DFT results

Crystal & Space group & Functional & Result \\
\hline
Cu2GeS3 & Imm2 & HSE06 & unit cell volume (12 atoms) 223.6 Å³ \\
Na2NiP2 & Cmcm & r²SCAN & unit cell volume (Z = 4) 384.6 Å³; volume per atom 19.23 Å³ \\